tetragonal Au2CuAs (P4/mmm) was studied in r2SCAN meta-GGA, where its unit cell volume equals 66.99 Å³ and its number of formula units Z equals 1. Within MS1, ZrFe3Co2 (Imm2) is found to have a unit cell volume of 156.3 Å³ and a number of atoms in the cell of 12. Within r2SCAN meta-GGA, monoclinic ordered Sn2.5Si0.5C (Pm) is found to have a unit-cell volume (8 atoms) of 192.5 Å³. La4NiIr3 (Pm) was studied in PET-OMat-S (machine-learned potential), where its unit cell volume equals 238.5 Å³ and its number of atoms in the cell equals 8. hexagonal ZrNb3B8 (P6/mmm) was studied in PET-MAD-S 1.6 (machine-learned potential), where its volume of the conventional unit cell (12 atoms) equals 114.4 Å³. orthorhombic Sr3Al2N4 (Pnma) was studied in r2SCAN meta-GGA, where its volume of the conventional unit cell equals 562.7 Å³ and its number of atoms in the cell equals 36. W3SeS (Cmcm) was studied in rev-vdW-DF2, where its unit cell volume equals 348.3 Å³ and its number of formula units Z equals 4. Within PET-OMAD-S (machine-learned potential), AgPb (P4/mmm) is found to have a volume of the unit cell of 45.48 Å³ and a number of atoms in the cell of 2. monoclinic Al4SnO8 (C2/m) was studied in r2SCAN meta-GGA, where its unit-cell volume (Z = 2) equals 274.0 Å³ and its volume per atom equals 10.54 Å³. Within PBE+U, monoclinic VAs3O9 (Cc) is found to have a unit-cell volume (52 atoms) of 860.6 Å³ and a volume per atom of 16.55 Å³. triclinic Pd13Ga2 (P-1) was studied in r2SCAN meta-GGA, where its unit-cell volume equals 222.3 Å³ and its number of atoms in the cell equals 15. Within rVV10, triclinic CuH4VO4 (P-1) is found to have a unit cell volume of 96.35 Å³ and a number of formula units Z of 1. Within DFT (PBEsol), trigonal MnZn5Te6 (P3m1) is found to have a volume of the unit cell of 349.5 Å³, a number of formula units Z of 1 and a volume per atom of 29.12 Å³. Within r²SCAN+rVV10, trigonal LiGaGe2Si5As2 (P31m) is found to have a unit cell volume (33 atoms) of 701.2 Å³. Within SevenNet-0 (machine-learned potential), Cr3WTi2C6 (C2/m) is found to have a unit-cell volume of 225.3 Å³ and a number of atoms in the cell of 24. monoclinic GdAlO3 (C2/m) was studied in SevenNet-l3i5 (machine-learned potential), where its volume of the unit cell (20 atoms) equals 247.0 Å³.